{"compound": "rhombohedral TaNb₃Se₈", "space_group": "R3̄m, No. 166", "method": "r2SCAN+rVV10", "energy above the convex hull [meV per atom]": 50, "energy of cohesion [eV per atom]": 5.13, "total DOS at the Fermi energy [per eV per atom]": 0.61, "Sommerfeld constant without mass enhancement [mJ/(mol K²)]": 17.2, "calculated density [g cm⁻³]": 6.69, "ΔHf (incl. SOC) [eV per atom]": -0.942}
{"compound": "tetragonal Ca₂MnPt₄Ge₃", "space_group": "P4̄m2, No. 115", "method": "r2SCAN", "energy above the convex hull [meV per atom]": 26, "energy of cohesion [eV per atom]": 5.02, "total DOS at the Fermi energy [per eV per atom]": 0.54, "Sommerfeld constant without mass enhancement [mJ/(mol K²)]": 12.7, "calculated density [g cm⁻³]": 10.06, "ΔHf (incl. SOC) [eV per atom]": -0.823}